Formula; Symmetry; Functional; Remark; Result
Ca2 La1 O6 Sb1; Pc, #7; DFT (r2SCAN); -; "unit cell volume 273.0 Å³; number of atoms in the cell 20"
Cu4 Ga1 Hf1; F-43m, #216; HISS+SOC; -; "unit cell volume (24 atoms) 331.4 Å³; volume per atom 13.81 Å³"
Ti2In; Cmcm; hybrid DFT (HSE06); -; "cell volume 219.2 Å³; number of atoms in the cell 12"
ScF3; Pm-3m; DFT (r2SCAN); -; "unit-cell volume 66.01 Å³; number of formula units Z 1"
sodium octafluoroprotactinate(V); Pm-3m, #221; DFT (r2SCAN); -; "cell volume 159.1 Å³; number of formula units Z 1"
In2GaP2Sb; P3m1; PBEsol+D3(BJ); -; "unit cell volume (6 atoms) 153.9 Å³; volume per atom 25.65 Å³"
Rh1 Si1 Sr1; P4/nmm, #129; r2SCAN+rVV10; -; unit cell volume (6 atoms) 145.6 Å³
β-silver bismuth selenide; -; DFT (r2SCAN); -; cell volume (hexagonal axes, Z = 3) 298.2 Å³
Ga1 Se1 Si3; P-3m1, #164; r2SCAN+rVV10; -; "cell volume V (Z = 4) 438.6 Å³; volume per atom 21.93 Å³"
Be4 Mg3 Te7; P3m1, #156; r2SCAN+rVV10; -; "cell volume V 343.4 Å³; number of formula units Z 1; volume per atom 24.53 Å³"
aluminum tribromide; P21/c, #14; HSEsol; it relaxed far from the starting structure; "unit cell volume 641.1 Å³; number of formula units Z 4"
Al2 Cu2 S3 Se1; C2, #5; SevenNet-0 (machine-learned potential); -; "unit cell volume 311.9 Å³; number of atoms in the cell 16"
Al1 N4 Sc3; Pm-3m, #221; DFT-PBE; -; "cell volume V 87.30 Å³; number of formula units Z 1"
In2 K2 S4 Si1; P21, #4; DFT (r2SCAN); -; "volume of the unit cell 523.3 Å³; number of atoms in the cell 18; volume per atom 29.07 Å³"
Cu1 F8 Na4 Ni1; I4/mcm, #140; PBE+U; -; "unit cell volume 754.9 Å³; number of atoms in the cell 56"
Cu2 Hg1 Pb1 S4; I-42m, #121; SevenNet-0 (machine-learned potential); -; "cell volume V (Z = 2) 366.4 Å³; volume per atom 22.90 Å³"
BeZnCd2SeTe3; Amm2; MACE-MPA-0+D3(BJ) (machine-learned potential); -; "volume of the conventional unit cell 452.3 Å³; number of atoms in the cell 16"
Ag3 Ca1 Sr2; P-3m1, #164; r2SCAN+D3(BJ); -; "cell volume 327.6 Å³; number of atoms in the cell 12; volume per atom 27.30 Å³"
N1 O2 Si1 Y1; Cmcm, #63; DFT (r2SCAN); -; "cell volume V 777.0 Å³; number of formula units Z 12"
Hf3 Mg1 O4; Pm-3m, #221; DFT-PBEsol; -; "volume of the conventional unit cell 91.25 Å³; number of formula units Z 1; volume per atom 11.41 Å³"
Cu4 Ni1 Rh1; P4/mmm, #123; DFT-PBEsol; -; "unit cell volume (6 atoms) 69.49 Å³; volume per atom 11.58 Å³"
GaN; P63/mmc; GFN1-xTB (tight binding); -; "volume of the conventional unit cell 45.27 Å³; number of formula units Z 2"
Al1 Ga5 N6; Cm, #8; SevenNet-l3i5 (machine-learned potential); -; "conventional cell volume (24 atoms) 277.0 Å³; volume per atom 11.54 Å³"
Ba3Zn2Cd; P-3m1; DFT (LDA); -; "unit cell volume (6 atoms) 188.8 Å³; volume per atom 31.47 Å³"